Computed values

HSE06 gives La2NiSn intermetallic [Pnma, no. 62] a unit-cell volume (16 atoms) of 448.6 Å³. r2SCAN predicts that the iron zinc carbide Fe3ZnC [R-3m, no. 166] has a unit-cell volume (hexagonal axes) of 169.9 Å³ and a number of formula units Z of 3. Stillinger-Weber (force field) gives the cadmium mercury selenide CdHg3Se4 [P-43m, no. 215] a unit-cell volume of 224.3 Å³, a number of formula units Z of 1 and a volume per atom of 28.03 Å³. r2SCAN gives In2AuBi intermetallic [F-43m, no. 216] a unit-cell volume of 406.5 Å³ and a number of atoms in the cell of 16. r2SCAN gives Co2Ni3In [P-3m1] a unit-cell volume (72 atoms) of 914.4 Å³. MACE-MPA-0 (machine-learned potential) predicts that LuGa2AlO6 [R3] has a unit-cell volume (hexagonal axes, Z = 3) of 315.8 Å³. PBEsol gives L21 TaNi2Al a unit-cell volume of 207.5 Å³ and a number of formula units Z of 4. r²SCAN+rVV10 predicts that C10H8N2O4S [P-1, no. 2] has a unit-cell volume of 491.5 Å³ and a number of formula units Z of 2. r2SCAN predicts that Cs3PoF8 [I-42m] has a unit-cell volume (Z = 2) of 494.9 Å³ and a volume per atom of 20.62 Å³. HSE06 gives Ga3Al2AsBi4 [Imm2, no. 44] a unit-cell volume of 600.9 Å³ and a number of atoms in the cell of 20. r2SCAN gives Na2ZnCo2O5 [P-3] a unit-cell volume of 640.2 Å³ and a number of atoms in the cell of 60. LDA gives IrCo2PtAl4 intermetallic [R-3m, no. 166] a unit-cell volume (hexagonal axes, 24 atoms) of 296.5 Å³ and a volume per atom of 12.35 Å³. PET-OMat-S (machine-learned potential) gives ordered Ga0.6Al0.4As [R3m, no. 160] a unit-cell volume (hexagonal axes) of 711.2 Å³ and a number of atoms in the cell of 30. r2SCAN gives Tl2MgBr4 [I4/mmm] a unit-cell volume of 457.8 Å³ and a number of atoms in the cell of 14. r²SCAN+rVV10 gives the manganese cobalt boride Mn2CoB2 [P4/mbm, no. 127] a unit-cell volume of 90.10 Å³ and a number of atoms in the cell of 10. rVV10 gives ordered Zn0.5Cd0.5At2 [P2/m, no. 10] a unit-cell volume (6 atoms) of 226.0 Å³.